First-principles data

PET-MAD-S 1.6 (machine-learned potential) predicts that Ti2WC2Si (space group P-6m2) has a cell volume V (12 atoms) of 142.9 Å³.